[GGA-PBEsol] Ag₄Zn₅Al (110) surface in P4/mmm, No. 123, film thickness 7.9 Å: work function = 4.41 eV
[r²SCAN] Ba2RhHfO6 in Fm-3m (remark: metallic, and in good metals electrons carry most of the heat): bulk over shear modulus = 1.80, longitudinal sound speed = 6.17 km/s, transverse sound speed = 3.48 km/s, mean sound speed = 3.88 km/s, Debye temperature = 483 K, minimum lattice thermal conductivity = 1.3 W/(m K)
[r²SCAN] Ba2SrReO6 in R-3: energy above hull = 0.0 meV/atom, cohesive energy = 5.74 eV/atom, density = 6.82 g/cm³, formation energy with spin-orbit coupling = -2.695 eV/atom
[optPBE-vdW] LaPd₄Zn in Cmmm, No. 65, neutral Zn monovacancy, 36-atom cell, μi = μi(pure element) (remark: doubtful: it includes the strain energy of another functional's geometry): formation energy = 1.92 eV